First-principles data

KPbCeCl6 (P-31c, #163) by r2SCAN+U => m*_DOS (electrons) 39 m0, effective DOS Nc (T = 300 K) 6e+21 cm^-3, ΔE to next CB (same spin) 0.00 eV, ΔE from CBM to opposite-spin CBM 0.81 eV, mh* (DOS) 25 m0, valence band effective density of states Nv at 300 K 3.1e+21 cm^-3